Formula & Space group & Method & Result \\
\hline
orthorhombic Zr₃GeAs & Cmcm, #63 & PET-OMAD-S (machine-learned potential) & unit-cell volume (20 atoms) 412.3 Å³ \\
cubic V₇Pt & Pm-3, #200 & DFT-PBE & unit-cell volume (8 atoms) 110.1 Å³ \\
monoclinic Co₂TaSbO₆ & P2₁, #4 & r²SCAN+U+rVV10 & cell volume V 227.8 Å³; number of atoms in the cell 20 \\
SnCl3 & P312 & r²SCAN+rVV10 & unit cell volume (Z = 2) 216.3 Å³ \\
orthorhombic Ti₂WAl & Cmcm, #63 & DFT (r2SCAN) & volume of the unit cell 255.4 Å³; number of formula units Z 4 \\
tetragonal TaNb₂Ru₅B₂ & P4/mbm, #127 & DFT (r2SCAN) & conventional cell volume 265.4 Å³; number of formula units Z 2 \\
hexagonal LuGaO₃ & P6₃cm, #185 & DFT (r2SCAN) & unit cell volume (30 atoms) 357.0 Å³ \\
tetragonal Th₂Ru₆C₅ & P4/mbm, #127 & DFT (r2SCAN) & unit cell volume (Z = 2) 346.3 Å³; volume per atom 13.32 Å³ \\
trigonal Cu₅Co₇ & P3m1, #156 & DFT-PBEsol & unit-cell volume 129.5 Å³; number of formula units Z 1 \\
monoclinic CdHg₅Te₆ & C2, #5 & DFT-PBE & conventional cell volume (Z = 2) 795.9 Å³; volume per atom 33.16 Å³ \\
hexagonal Ti₄C₂AsP & P-6m2, #187 & DFT (r2SCAN) & conventional cell volume (8 atoms) 103.4 Å³ \\
orthorhombic PbAl₂ZrO₆ & Amm2, #38 & DFT (r2SCAN) & unit-cell volume 225.0 Å³; number of formula units Z 2 \\
tetragonal Pr₂Hf₂O₅S₂ & I4/mmm, #139 & DFT (r2SCAN) & cell volume (22 atoms) 385.0 Å³ \\
orthorhombic AuAgCu₂ & Pmmm, #47 & r²SCAN+SOC & unit cell volume (Z = 1) 57.67 Å³; volume per atom 14.42 Å³ \\
tetragonal Cu₂As & P4/nmm, #129 & PET-OMat-S (machine-learned potential) & conventional cell volume (Z = 2) 85.90 Å³; volume per atom 14.32 Å³ \\
cubic PdSe₂ & Fd-3m, #227 & r²SCAN+D3(BJ) & unit cell volume 1091 Å³; number of formula units Z 16; volume per atom 22.74 Å³ \\
orthorhombic Sr₂ZrPbO₆ & Amm2, #38 & DFT-PBEsol & unit cell volume (20 atoms) 293.9 Å³ \\
defect chalcopyrite CdGa₂Te₄ & - & DFT-PBE & unit cell volume (Z = 2) 471.5 Å³ \\
orthorhombic TiB₄ & Immm, #71 & DFT-PBEsol & conventional cell volume (Z = 2) 84.30 Å³ \\
tetragonal RbNa₂SbO₄ & I-42m, #121 & DFT (r2SCAN) & cell volume V 271.2 Å³; number of formula units Z 2 \\
tetragonal BaCa₂Ag & P4/mmm, #123 & r²SCAN+SOC & unit cell volume 151.2 Å³; number of formula units Z 1 \\
Ga6Al2Se5S3 & P3m1 & r²SCAN+D3(BJ) & cell volume V 374.2 Å³; number of formula units Z 1 \\
cubic Sc₄Ir₇Sn₆ & Im-3m, #229 & DFT (r2SCAN) & cell volume V (34 atoms) 623.6 Å³ \\
monoclinic Ag₄Te₃SeS₂ & Cm, #8 & PET-OMat-S (machine-learned potential) & unit-cell volume (20 atoms) 538.4 Å³ \\